crystal; symmetry; method; remark; result
AlNbZn2; #123; DFT (LDA); -; cell volume V (4 atoms) 57.32 Å³
BaIn2O6Sc; #148; OFR2; -; "cell volume V (hexagonal axes) 458.1 Å³; number of formula units Z 3"
GaGeCl3; R-3; optB86b-vdW; -; cell volume V (hexagonal axes, Z = 6) 830.1 Å³
purple plague (Al2Au); #225; MACE-MPA-0 (machine-learned potential); -; cell volume V (Z = 4) 222.6 Å³
TaMoCo3Cu; R3m; DFT (PBEsol); -; cell volume V (hexagonal axes, Z = 3) 218.3 Å³
AsIn; -; DFT (PBE); -; "cell volume V 237.0 Å³; number of formula units Z 4"
AlKS2; #15; hybrid DFT (HSE06); -; "cell volume V 440.8 Å³; number of formula units Z 4"
I3NZnZr; #59; r2SCAN+rVV10; -; cell volume V (12 atoms) 355.1 Å³
Al3As4Sb; #156; DFT (PBEsol); -; cell volume V (Z = 1) 201.3 Å³
Zr2RuSi2; Immm; DFT (PBEsol); -; "cell volume V 164.2 Å³; number of atoms in the cell 10"
As2CdPb; #122; PET-MAD-S 1.6 (machine-learned potential); -; cell volume V (Z = 4) 478.1 Å³
CdS6Zn5; #160; DFT (PBEsol); -; cell volume V (hexagonal axes, Z = 3) 723.4 Å³
Hf2Mn2N; Cmmm; hybrid DFT (HSE06); doubtful; "cell volume V 159.8 Å³; number of atoms in the cell 10"
LaGa6Al; P4/mmm; DFT (PBEsol); -; "cell volume V 156.8 Å³; number of atoms in the cell 8"
Cd2InN4P; #31; DFT (r2SCAN); -; "cell volume V 214.4 Å³; number of formula units Z 2"
MgO2Sn; #25; rev-vdW-DF2; -; "cell volume V 273.4 Å³; number of formula units Z 4"
Na2O2; Cmce; r2SCAN+rVV10; -; "cell volume V 200.8 Å³; number of formula units Z 4; volume per atom 12.55 Å³"
HfO8SiZr2; #121; MACE-MPA-0 (machine-learned potential); -; "cell volume V 264.7 Å³; number of formula units Z 2; volume per atom 11.03 Å³"
β-NaFeO2-type GeN2Zn; -; hybrid DFT (HSE06); -; "cell volume V 181.8 Å³; number of formula units Z 4"
Ca2MgSTe2; #71; WC; -; "cell volume V 324.5 Å³; number of formula units Z 2; volume per atom 27.05 Å³"
HfTa3C4; C2/m; DFT (PBEsol); -; "cell volume V (Z = 2) 179.6 Å³; volume per atom 11.23 Å³"
orthorhombic CMo2; -; DFT (PBE); -; "cell volume V 149.9 Å³; number of atoms in the cell 12"
B6O13Zn4; #217; DFT (r2SCAN); -; "cell volume V (46 atoms) 415.4 Å³; volume per atom 9.030 Å³"
CaF4Sr; #166; DFT (PBE); -; cell volume V (hexagonal axes, 18 atoms) 276.3 Å³